{"compound": "Ga4NP3", "space_group": "Cm", "system": "V_Ga[0] (site 8 of 8), periodic cell with 32 atoms", "method": "hybrid DFT (HSE06)", "computed largest gap near EF [eV]": 1.046, "computed electronic gap between occupied and empty levels [eV]": 0.000}
{"compound": "HgAg4 intermetallic", "space_group": "Immm", "method": "DFT (PBEsol)", "remark": "without LO-TO splitting", "maximum zone-center phonon frequency (no LO-TO splitting) [cm^-1]": 156}